Simulation summary

rhombohedral NiSbSn (space group R-3m) | r²SCAN | unit cell volume (hexagonal axes) 375.0 Å³ | number of atoms in the cell 18